DFT results

Crystal  Symmetry  Functional  Cell volume V (14 atoms) [Å³]  Volume per atom [Å³]
AgAsOF4  I-4  r²SCAN+rVV10  184.4  13.17